We ran r²SCAN on ScAuZn$_{2}$ (space group F$\bar{4}$3m) and found that its N(E$_{F}$) including spin-orbit coupling is 0.43 per eV per atom.
When SrPtAuSb$_{2}$ (space group P2$_{1}$/m) is calculated with r²SCAN, the N(E$_{F}$) including spin-orbit coupling is 0.26 per eV per atom.
We ran r²SCAN on ordered Hf$_{0.5}$Ti$_{0.5}$Au$_{2}$ (space group P4/mmm) and found that its N(E$_{F}$) including spin-orbit coupling is 0.39 per eV per atom.
When Y$_{3}$Pt$_{2}$Zn$_{9}$ (space group Immm) is calculated with r²SCAN, the N(E$_{F}$) including spin-orbit coupling is 0.41 per eV per atom and the binding energy per atom relative to free atoms (SOC included) is 3.13 eV per atom.
We ran r²SCAN on TaFeSi (space group Pnma) and found that its N(E$_{F}$) including spin-orbit coupling is 0.56 per eV per atom and its binding energy per atom relative to free atoms (SOC included) is 6.12 eV per atom.
When Zn$_{2}$Pt$_{2}$O$_{7}$ (space group Fd$\bar{3}$m) is calculated with r²SCAN, the N(E$_{F}$) including spin-orbit coupling is 0.63 per eV per atom and the binding energy per atom relative to free atoms (SOC included) is 3.86 eV per atom.
When RuSnBa3O7 (space group I4mm, no. 107) is calculated with r²SCAN, the N(E$_{F}$) including spin-orbit coupling is 0.19 per eV per atom.
When InGa$_{3}$Sn$_{3}$ (space group P6$_{3}$/m) is calculated with r²SCAN, the N(E$_{F}$) including spin-orbit coupling is 0.48 per eV per atom.
We ran r2SCAN+rVV10 on K3PaPu2S6 (space group C2/m) and found that its N(E$_{F}$) including spin-orbit coupling is 0.62 per eV per atom.
When SbAs$_{3}$ (space group R$\bar{3}$m) is calculated with r2SCAN+rVV10, the N(E$_{F}$) including spin-orbit coupling is 0.11 per eV per atom.
We ran r²SCAN on PdSnAs (space group P2$_{1}$/c) and found that its N(E$_{F}$) including spin-orbit coupling is 0.17 per eV per atom.
When SrRhBi (space group P2$_{1}$/m) is calculated with r2SCAN+rVV10, the N(E$_{F}$) including spin-orbit coupling is 0.51 per eV per atom.
When Pd$_{2}$PtGa$_{2}$ (space group Cmc2$_{1}$) is calculated with r²SCAN, the N(E$_{F}$) including spin-orbit coupling is 0.31 per eV per atom.
When GdY$_{2}$Mg$_{3}$HgAl$_{2}$ (space group Amm2) is calculated with r²SCAN, the N(E$_{F}$) including spin-orbit coupling is 0.44 per eV per atom.
When Cu$_{2}$ZrSn (space group P6$_{3}$/mmc) is calculated with r²SCAN, the N(E$_{F}$) including spin-orbit coupling is 0.17 per eV per atom.
When Fe2Ni3Pt2 (space group C2/m) is calculated with r²SCAN, the N(E$_{F}$) including spin-orbit coupling is 0.90 per eV per atom and the binding energy per atom relative to free atoms (SOC included) is 4.92 eV per atom.
We ran r²SCAN on Hf$_{3}$Ti$_{2}$Rh$_{3}$ (space group Immm) and found that its N(E$_{F}$) including spin-orbit coupling is 0.54 per eV per atom and its binding energy per atom relative to free atoms (SOC included) is 6.10 eV per atom.